First-principles data

Task: estimate the HSE06 result for ZnIn3AsSe4 in P1.
Answer: calculated lowest direct bandgap 1.67 eV

Q: What does r²SCAN give for Ba$_2$LaB$_{18}$ in P4/mmm, no. 123?
A: The elastic constant C$_{11}$ is 435 GPa, the elastic constant C$_{12}$ is 25.6 GPa, the elastic constant C$_{13}$ is 25.1 GPa, the elastic constant C$_{33}$ is 430 GPa, the elastic constant C$_{44}$ is 110 GPa and the elastic constant C$_{66}$ is 112 GPa.

Task: estimate the r²SCAN result for LaCoGaN in P4/nmm.
Answer: imaginary part of the dielectric constant due to interband transitions at 3 eV 6.9 and imaginary part of the dielectric constant due to interband transitions at 5 eV 9.0

Task: estimate the r2SCAN+rVV10 result for C$_4$H$_6$O$_4$Zn in P2$_1$/c, no. 14.
Answer: electron mass in a direction 4° away from the perpendicular to the b–c plane 3.6 m_e and electron mass transverse to that direction 4.8 m_e

Q: What does the RPA on formation and cohesion (on r2SCAN's orbitals) give for Tc$_3$Rh in P6$_3$/mmc, no. 194?
A: The cohesive energy E$_{coh}$ from ACFDT-RPA is 6.79 eV per atom and the ACFDT-RPA formation energy is -0.177 eV per atom.

Q: What does r²SCAN give for Zr$_3$MnRh$_2$ in P4/mmm, no. 123?
A: The volume dependence of the magnetic moment, ∂ln m/∂ln V is 1.36 and the bulk modulus of elasticity is 132 GPa.

Task: estimate the r²SCAN result for ordered Ba$_{0.5}$Ca$_{0.5}$O in Pnma, no. 62 (at a temperature of 600 K).
Answer: frequency ω at which the normalized cumulative κ$_L$ reaches 50% 57 cm-1 and frequency ω at which the normalized cumulative κ$_L$ reaches 90% 289 cm-1

Task: estimate the r2SCAN+rVV10 result for SrLaSe2 in R-3m.
Answer: volume per atom 29.0 Å³ per atom

Q: What does r2SCAN+U give for Li$_2$CoP$_2$O$_7$ in C2/c, no. 15?
A: The abs(C$_Q$) for Co is 168 MHz, the highest pure quadrupole resonance frequency of cobalt is 36.0 MHz, the principal EFG component V$_{zz}$ at the P site is 6.00 ×10²¹ V/m² and the P quadrupolar asymmetry parameter η$_Q$ is 0.49.

Q: What does LDA give for CsSnSbBr6 in P312?
A: The calculated minimum direct band gap is 2.409 eV.

Q: What does r2SCAN+U give for ZnTi$_2$(PO$_4$)$_3$ in R-3c, no. 167?
A: The effective DOS N$_v$ (T = 300 K) is 3.1e+20 cm^-3, the E(VB) − E(VB−1) in the spin channel of the valence-band maximum is 0.00 eV and the energy separation between the spin-up and spin-down valence-band maxima is 2.77 eV.

Q: What does PBEsol give for Y2CuGa in P4/mmm?
A: The lowest q = 0 optical phonon frequency ν$_{opt}$ (minus sign if imaginary) is 103.5 cm-1, the e-ph resistivity at 300 K (I ∥ ab) is 49.88 μΩ cm, the c-axis ρ$_e$-ph at 300 K is 40.14 μΩ cm, the λ$_e$-ph is 0.470 and the electron MFP at 300 K is 3.696 nm.